DFT results

compound	symmetry	method	result
MgVPd6	P4/mmm	r²SCAN with spin–orbit coupling	magnetocrystalline anisotropy constant -0.16 MJ/m³; magnetic anisotropy energy (MAE) -0.12 meV per magnetic atom
TiMnPt$_{2}$	No. 123	r²SCAN with spin–orbit coupling	magnetocrystalline anisotropy constant 2.76 MJ/m³; magnetic anisotropy energy (MAE) 1.0 meV per magnetic atom; magnetocrystalline anisotropy field μ₀H_A 12 T; dimensionless magnetic hardness (κ) 3.28; upper bound on (BH)_max 64 kJ/m³; spin magnetisation 0.57 T
VFe4Ge	C2/m	r²SCAN with spin–orbit coupling	magnetocrystalline anisotropy constant 0.63 MJ/m³; magnetic anisotropy energy (MAE) 0.058 meV per magnetic atom; magnetocrystalline anisotropy field μ₀H_A 1.2 T; dimensionless magnetic hardness (κ) 0.68; upper bound on (BH)_max 338 kJ/m³; spin magnetisation 1.30 T
MnTiSb$_{2}$O$_{8}$	No. 65	r²SCAN with spin–orbit coupling	magnetocrystalline anisotropy constant 0.039 MJ/m³; magnetic anisotropy energy (MAE) 0.033 meV per magnetic atom
KRuCl$_{6}$	No. 148	r²SCAN with spin–orbit coupling	magnetocrystalline anisotropy constant 0.30 MJ/m³; magnetic anisotropy energy (MAE) 0.37 meV per magnetic atom
BaCu$_{2}$CrS$_{4}$	No. 23	r²SCAN with spin–orbit coupling	magnetocrystalline anisotropy constant 0.037 MJ/m³; magnetic anisotropy energy (MAE) 0.042 meV per magnetic atom
MgHfCoNi	F-43m	r²SCAN with spin–orbit coupling	magnetocrystalline anisotropy constant 0.63 MJ/m³; magnetic anisotropy energy (MAE) 0.23 meV per magnetic atom
MnRhSnO$_{6}$	No. 102	r²SCAN with spin–orbit coupling	magnetocrystalline anisotropy constant 0.013 MJ/m³; magnetic anisotropy energy (MAE) 0.0038 meV per magnetic atom; spin magnetisation 0.24 T